DFT results

Ag1 Al1 Be2 O4 [R-3m] was studied in HSE06, where its calculated minimum direct band gap equals 4.00 eV, its calculated E_g (with SOC) equals 3.47 eV, its mass density equals 5.10 g/cc and its decomposition energy (negative if stable) equals 24 meV per atom. Within HSE06, Al1 Hg1 In1 Te4 [I-4] is found to have a calculated minimum direct band gap of 1.79 eV, a calculated E_g (with SOC) of 1.49 eV and a calculated smallest same-k valence-to-conduction gap with SOC of 1.49 eV. Ce1 Cl4 I2 K2 [C2/m] was studied in r²SCAN+rVV10, where its calculated minimum direct band gap equals 1.20 eV and its calculated E_g (with SOC) equals 1.01 eV. Zn2MnNbO6 [P1] was studied in HSE06, where its calculated minimum direct band gap equals 2.86 eV. Within HSE06, Cs4 F2 Se1 [Cmcm] is found to have a calculated minimum direct band gap of 2.97 eV and a calculated E_g (with SOC) of 2.92 eV. antiperovskite Ca3SnO [Pm-3m] was studied in HSE06, where its calculated minimum direct band gap equals 0.37 eV, its calculated E_g (with SOC) equals 0.23 eV and its calculated smallest same-k valence-to-conduction gap with SOC equals 0.23 eV. Mg1 Se5 Si2 [I-4m2] was studied in r²SCAN+rVV10, where its calculated minimum direct band gap equals 1.10 eV. Within HSE06+D3, trigonal GST-147 [P-3m1] is found to have a calculated minimum direct band gap of 0.12 eV, a mass density of 6.84 g/cc and a decomposition energy (negative if stable) of 0 meV per atom. Experimentally, it has a density of 6.503 g/cm³ (trigonal, calculated from lattice parameters). C8H6Cl4CuN4 [P21/c] was studied in r²SCAN+rVV10, where its calculated minimum direct band gap equals 1.51 eV. Li2 Sc1 Te4 Y1 [P2/m] was studied in HSE06, where its calculated minimum direct band gap equals 1.39 eV, its calculated E_g (with SOC) equals 1.06 eV and its calculated smallest same-k valence-to-conduction gap with SOC equals 1.06 eV. Within HSE06, B2 Ca2 O6 Zn1 [C2/m] is found to have a calculated minimum direct band gap of 6.08 eV and a calculated E_g (with SOC) of 6.01 eV. O12 Si3 Ta2 Tl2 [P2_13] was studied in HSE06, where its calculated minimum direct band gap equals 5.51 eV and its calculated E_g (with SOC) equals 5.30 eV. Within HSE06, Ca2 Na3 O6 Te1 [C2/m] is found to have a calculated minimum direct band gap of 3.54 eV. Within HSE06, K2 Pb1 Pu1 Te4 [P2/m] is found to have a calculated minimum direct band gap of 0.27 eV. Within HSE06, Cd1 Cs2 H6 Ni1 [Fm-3m] is found to have a calculated minimum direct band gap of 2.36 eV and a calculated E_g (with SOC) of 2.30 eV. Within HSE06, La2 Pm1 S6 Tl3 [C2/m] (remark: 4f levels left out) is found to have a calculated minimum direct band gap of 2.80 eV. Within HSE06, Cl6 K2 Rh1 Tl1 [R-3] is found to have a calculated minimum direct band gap of 2.94 eV, a calculated E_g (with SOC) of 2.85 eV and a calculated smallest same-k valence-to-conduction gap with SOC of 2.87 eV. Within HSE06, RbAuBr2Cl [C2/m] is found to have a calculated minimum direct band gap of 0.77 eV, a calculated E_g (with SOC) of 0.66 eV and a calculated smallest same-k valence-to-conduction gap with SOC of 0.75 eV. chalcopyrite CuGaTe2 [I-42d] was studied in r²SCAN+rVV10, where its calculated minimum direct band gap equals 0.76 eV. As measured, CuGaTe2 (I-42d) has a band gap of 1.23 eV (chalcopyrite). BaCuGaP2 [Imma] was studied in HSE06, where its calculated minimum direct band gap equals 0.76 eV and its mass density equals 5.32 g/cc. Within HSE06, C2 Cs1 Eu1 O6 [C2/c] is found to have a calculated minimum direct band gap of 2.58 eV. Within r²SCAN+rVV10, C5H8NO8PSr2 [P-1] is found to have a calculated minimum direct band gap of 4.69 eV. Within HSE06, I1 O1 V1 [Pmmn] is found to have a calculated minimum direct band gap of 1.86 eV and a calculated E_g (with SOC) of 1.69 eV. Within HSE06, O1 Sn1 Sr1 Te1 [Pbcm] is found to have a calculated minimum direct band gap of 1.77 eV, a calculated E_g (with SOC) of 1.58 eV and a calculated smallest same-k valence-to-conduction gap with SOC of 1.58 eV. AlSnSbO6 [P-31c] was studied in r2SCAN, where its calculated minimum direct band gap equals 2.53 eV and its calculated E_g (with SOC) equals 2.51 eV. Cu1 Li1 Mn1 O4 [Imma] was studied in HSE06, where its calculated minimum direct band gap equals 2.24 eV. Cu1 Na3 Se2 [R-3c] was studied in HSE06, where its calculated minimum direct band gap equals 3.58 eV and its calculated E_g (with SOC) equals 2.87 eV. Ag1 F4 O1 V1 [P2_1/c] was studied in HSE06, where its calculated minimum direct band gap equals 3.29 eV and its calculated E_g (with SOC) equals 3.23 eV. Within HSE06, Mg2 Sb3 Sr2 [C2/m] is found to have a calculated minimum direct band gap of 0.88 eV. Within r2SCAN, F4 K2 O2 Tc1 [C2/m] is found to have a calculated minimum direct band gap of 2.02 eV. Within HSE06, Ba2 Hg1 O3 [R-3m] is found to have a calculated minimum direct band gap of 3.52 eV, a calculated E_g (with SOC) of 3.44 eV and a calculated smallest same-k valence-to-conduction gap with SOC of 3.44 eV. Within HSE06, Rb3Ta2As4O12I [R-3] is found to have a calculated minimum direct band gap of 4.67 eV and a calculated E_g (with SOC) of 4.24 eV.